Computed values

HSE06 + spin-orbit coupling gives holes in YSbF8 (space group P21/m) (remark: The holes are so heavy that they may hop rather than move in bands, which the calculation assumes) a thermopower at 900 K for a doping level of 1e+18 cm⁻³ of 836 μV/K, a thermopower at 900 K for a doping level of 1e+19 cm⁻³ of 638 μV/K, a thermopower at 900 K for a doping level of 1e+20 cm⁻³ of 439 μV/K and a thermopower at 900 K for a doping level of 1e+21 cm⁻³ of 237 μV/K.
PBEsol+DMFT gives Co2ScO6 (space group P-31m) (on the lattice of Co2BiO6) a highest long-lived on-site d-electron moment in the paramagnetic (PM) phase of 1.170 μ_B, a max. instantaneous d moment of 1.801 μ_B and a quasiparticle mass renormalisation of 2.465.